First-principles data

According to r²SCAN+U, K5V3F14 in Cccm has a magnetic moment per formula unit of 0.00 μB.
According to r²SCAN+rVV10, LaCuP2 in I4/mmm has a magnetic moment per formula unit of 0.00 μB.
According to r²SCAN+rVV10, CuNb2Se4 in P3m1 has a magnetic moment per formula unit of 0.00 μB.
At the r²SCAN level, La2C2F in C2/c shows a magnetic moment per formula unit of 0.00 μB.
According to r²SCAN, orthorhombic Ti8IrPt7Ge8 in Imm2 (remark: the magnetic order is undecided) has a magnetic moment per formula unit of 0.83 μB.
According to r²SCANh, orthorhombic tin tungstate has a magnetic moment per formula unit of 0.00 μB.
At the r²SCAN level, hexagonal rubidium calcium carbonate fluoride in P-6m2 shows a magnetic moment per formula unit of 0.00 μB.
At the r²SCAN+rVV10 level, cubic NiSn2 in Fm-3m shows a magnetic moment per formula unit of 0.00 μB.
At the r²SCAN level, orthorhombic ZrMoSi in Pnma shows a magnetic moment per formula unit of 0.00 μB.
According to HSE, Ni4Cu in C2/m (remark: doubtful: the cell isn't fully relaxed; another spin order may be lower) has a magnetic moment per formula unit of 3.59 μB.
According to GGA-PBEsol, orthorhombic Co2Pt3Cu7 in Cmmm (remark: another spin order may be lower) has a magnetic moment per formula unit of 3.97 μB.
According to PBE0, YOF in Pnma has a magnetic moment per formula unit of 0.00 μB.
According to HSE, orthorhombic KCdI3 in Pnma has a magnetic moment per formula unit of 0.00 μB.
At the r²SCAN+rVV10 level, orthorhombic K2CdTe2 in Ibam shows a magnetic moment per formula unit of 0.00 μB.
According to r²SCAN, orthorhombic PaCoGa2 in Cmcm has a magnetic moment per formula unit of 0.00 μB.
At the r²SCAN level, Ir2Si in Fm-3m shows a magnetic moment per formula unit of 0.00 μB.